- Sr2Mg3Ir2 (C2/m): r2SCAN meta-GGA bulk modulus 55 GPa